Calculated properties

r2SCAN run on BaEu₂F₈ in C2/m finished: unit cell volume (22 atoms) = 323.2 Å³
r2SCAN run on LiSrP in P6₃/mmc finished: unit cell volume = 133.4 Å³, number of atoms in the cell = 6, volume per atom = 22.23 Å³
HSE06 run on Ag₂GeSSe₂ in Cmc2₁ finished: unit cell volume = 593.2 Å³, number of atoms in the cell = 24
r²SCAN+U run on Rb₂BaV₃F₁₂ in C2/m finished: unit cell volume (Z = 2) = 588.2 Å³